Computed values

With r2SCAN, we obtain for Al<sub>11</sub>Se<sub>16</sub> (P-4m2, #115) a contrast of the reflectance between polarisations at 633 nm of 0 points, a mean ε2 of the transitions between bands from 800 to 2500 nm of 0.8, a mean absorption of a small sphere in water from 700 to 1350 nm of 1.57 μm² per μm³ and a mean absorption of a small sphere in water from 400 to 700 nm of 0.8 μm² per μm³.
With PBEsol, we obtain for Li<sub>2</sub>Ti<sub>3</sub>O<sub>6</sub> (Fddd, #70) (wavelength: 633, thickness: 10) a contrast of the reflectance between polarisations at 633 nm of 34 points, a mean absorption of a small sphere in water from 400 to 700 nm of 7.6 μm² per μm³, a mean absorption of a small sphere in water from 700 to 1350 nm of 28.1 μm² per μm³ and a mean ε2 of the transitions between bands from 800 to 2500 nm of 3.1.